First-principles data

Q: What does DFT-PBE give for TbRu2Ge2 in I4/mmm?
A: The density ρ is 9.34 g/cm3, the formation energy ΔE_cp relative to the most competing phases is -70 meV/atom and the electronic DOS g(E_F) is 0.54 per eV per atom.

Task: estimate the vdW-DF3-opt2 result for monoclinic BiICl2 in #11.
Answer: density ρ 5.81 g/cm3 and formation energy ΔE_cp relative to the most competing phases 22 meV/atom

Q: What does DFT-r2SCAN give for orthorhombic potassium pentafluorotellurate in #57?
A: The density ρ is 3.58 g/cm3, the formation energy ΔE_cp relative to the most competing phases is -42 meV/atom and the cohesive energy (E_coh) is 3.65 eV per atom.
In experiments on it, the density is 3.54 g/cm³ (single crystal, X-ray density, single-crystal X-ray diffraction).

Task: estimate the r2SCAN+rVV10 result for Ba2CuSnO5 in P4/mmm.
Answer: density ρ 6.77 g/cm3, formation energy ΔE_cp relative to the most competing phases 42 meV/atom and cohesive energy (E_coh) 5.15 eV per atom

Task: estimate the DFT-r2SCAN result for tetragonal Ba2Nb5O9 in #123.
Answer: density ρ 6.86 g/cm3, formation energy ΔE_cp relative to the most competing phases -11 meV/atom, cohesive energy (E_coh) 6.68 eV per atom and electronic DOS g(E_F) 0.14 per eV per atom

Q: What does r2SCAN+U give for monoclinic La3NiO6 in #12?
A: The density ρ is 5.88 g/cm3 and the formation energy ΔE_cp relative to the most competing phases is 133 meV/atom.

Task: estimate the DFT-r2SCAN result for Na5InO4 in P21212.
Answer: density ρ 3.37 g/cm3 and cohesive energy (E_coh) 3.45 eV per atom

Task: estimate the DFT-PBEsol result for K2NiF6 in Fm-3m.
Answer: density ρ 3.175 g/cm3, average nearest-neighbor distance ⟨d_NN⟩ 2.025 Å, unit cell dimension a 8.066 Å and mean distance between the potassium site and the 12 closest atoms 2.861 Å
As measured, it has a = 8.124 Å (K2PtCl6 type).

Task: estimate the DFT-r2SCAN result for VCrH4 in R-3m.
Answer: density ρ 4.49 g/cm3, formation energy ΔE_cp relative to the most competing phases -22 meV/atom, cohesive energy (E_coh) 3.08 eV per atom and electronic DOS g(E_F) 0.25 per eV per atom

Task: estimate the DFT-r2SCAN result for TlWSbO6 in Ima2.
Answer: density ρ 7.35 g/cm3, formation energy ΔE_cp relative to the most competing phases -32 meV/atom and cohesive energy (E_coh) 5.13 eV per atom

Task: estimate the DFT-r2SCAN result for tetragonal LaFeGe3 in #107 (ISPIN = 1).
Answer: density ρ 7.30 g/cm3, cohesive energy (E_coh) 4.47 eV per atom and electronic DOS g(E_F) 0.48 per eV per atom

Q: What does r2SCAN+rVV10 give for tetragonal Bi2O2ICl in #99?
A: The density ρ is 7.86 g/cm3, the formation energy ΔE_cp relative to the most competing phases is 12 meV/atom and the cohesive energy (E_coh) is 3.55 eV per atom.

Task: estimate the DFT-r2SCAN result for orthorhombic ScIr4Zn3 in #65.
Answer: density ρ 14.76 g/cm3, cohesive energy (E_coh) 5.06 eV per atom and electronic DOS g(E_F) 0.39 per eV per atom

Q: What does DFT-r2SCAN give for tetragonal dinickel boride in #141?
A: The density ρ is 7.44 g/cm3, the formation energy ΔE_cp relative to the most competing phases is 315 meV/atom, the cohesive energy (E_coh) is 5.14 eV per atom and the electronic DOS g(E_F) is 0.53 per eV per atom.
Experimentally, Ni2B (CuAl2 type, I4/mcm) has a density of 7.9 g/cm³.

Task: estimate the DFT-r2SCAN result for trigonal Co2AsO6 in #149.
Answer: density ρ 5.76 g/cm3, cohesive energy (E_coh) 4.43 eV per atom and electronic DOS g(E_F) 0.417 per eV per atom

Q: What does r2SCAN+rVV10 give for tetragonal CsCu2I3 in #82?
A: The density ρ is 4.88 g/cm3 and the cohesive energy (E_coh) is 2.94 eV per atom.
Experiment gives CsCu2I3 (Cmcm) a density of 5.01 g/cm³ (single crystal).

Task: estimate the DFT-r2SCAN result for orthorhombic BaAg2P4 in #70.
Answer: density ρ 4.72 g/cm3, formation energy ΔE_cp relative to the most competing phases 154 meV/atom, cohesive energy (E_coh) 3.39 eV per atom and electronic DOS g(E_F) 0.03 per eV per atom

Q: What does DFT-r2SCAN give for hexagonal NbTcB in #189?
A: The density ρ is 8.99 g/cm3, the formation energy ΔE_cp relative to the most competing phases is 19 meV/atom, the cohesive energy (E_coh) is 6.91 eV per atom and the electronic DOS g(E_F) is 0.53 per eV per atom.

Task: estimate the DFT-r2SCAN result for rhombohedral AlRh(BO3)2 in #148.
Answer: density ρ 4.86 g/cm3, formation energy ΔE_cp relative to the most competing phases 6 meV/atom and cohesive energy (E_coh) 6.20 eV per atom

Q: What does r2SCAN+rVV10 give for tetragonal RbOs2P2 in #139?
A: The density ρ is 8.38 g/cm3, the formation energy ΔE_cp relative to the most competing phases is -2 meV/atom, the cohesive energy (E_coh) is 5.45 eV per atom and the electronic DOS g(E_F) is 0.42 per eV per atom.

Q: What does DFT-r2SCAN give for orthorhombic LiLaTi2O6 in #26?
A: The density ρ is 4.89 g/cm3, the formation energy ΔE_cp relative to the most competing phases is 27 meV/atom and the cohesive energy (E_coh) is 6.53 eV per atom.

Task: estimate the BEEF-vdW result for CaEuNH in P63mc.
Answer: density ρ 5.00 g/cm3

Task: estimate the DFT-r2SCAN result for rhombohedral CsRbPb2F6 in #146.
Answer: density ρ 5.80 g/cm3, formation energy ΔE_cp relative to the most competing phases 12 meV/atom and cohesive energy (E_coh) 3.93 eV per atom

Task: estimate the DFT-r2SCAN result for L10 NiZn.
Answer: density ρ 8.91 g/cm3, cohesive energy (E_coh) 3.32 eV per atom and electronic DOS g(E_F) 0.27 per eV per atom